crystal  symmetry  method  result
RhAg7  Fm-3m  r²SCAN  Rh-4d N(EF) per eV per Rh atom 1.03; Ag-4d N(EF) per eV per Ag atom 0.059
Mg3Pd6Al  P21/m  r²SCAN  Pd-4d N(EF) per eV per Pd atom 0.19; Al-3p N(EF) per eV per Al atom 0.44
V6GaAl2  P-1  r²SCAN  V-3d N(EF) per eV per V atom 1.02; Ga-4s N(EF) per eV per Ga atom 0.025; Ga-4p N(EF) per eV per Ga atom 0.14; Al-3p N(EF) per eV per Al atom 0.12
Sr6Pd2O  P21/c  r²SCAN  Sr-4d N(EF) per eV per Sr atom 0.33; Pd-4d N(EF) per eV per Pd atom 0.050; O-2p N(EF) per eV per O atom 0.045
Sr2Pt3Zn5  Ibam  r²SCAN  Sr-4d N(EF) per eV per Sr atom 0.53; Pt-5d N(EF) per eV per Pt atom 0.21; Zn-3d N(EF) per eV per Zn atom 0.010
Y4Ni3Zn  Pmm2  r²SCAN  Y-4d N(EF) per eV per Y atom 0.82; Ni-3d N(EF) per eV per Ni atom 0.29; Zn-3d N(EF) per eV per Zn atom 0.012
Sc2PtCu2  Immm  r²SCAN  Sc-3d N(EF) per eV per Sc atom 0.73; Pt-5d N(EF) per eV per Pt atom 0.13; Cu-3d N(EF) per eV per Cu atom 0.065
Ca2Pt3CuSi4  P-4m2  r²SCAN  Ca-3d N(EF) per eV per Ca atom 0.36; Pt-5d N(EF) per eV per Pt atom 0.25; Cu-3d N(EF) per eV per Cu atom 0.15; Si-3p N(EF) per eV per Si atom 0.43